Computed values

crystal & space group & theory & high-frequency dielectric constant (HSE06) \\
\hline
orthorhombic antimony phosphide (SbP) & #36 & HSE06, on the structure from r²SCAN+D4 & 15.90 \\